Simulation summary

[r2SCAN] Nb3Si5C8 (P3m1, no. 156): average DOS within approximately ±0.4 eV of the Fermi level = 0.339 states/eV per atom
[LDA] Sr2Ir2AlSi (P4mm): average DOS within approximately ±0.4 eV of the Fermi level = 0.497 states/eV per atom
[r2SCAN] Pt7Pd (Fm-3m, no. 225), aluminum replacing platinum (next to 12 Pt), substitution level 1/28: average DOS within approximately ±0.4 eV of the Fermi level = 1.328 states/eV per atom
[HSE06] HfZrPt2Se4Te4 (C2/m, no. 12): average DOS within approximately ±0.4 eV of the Fermi level = 0.148 states/eV per atom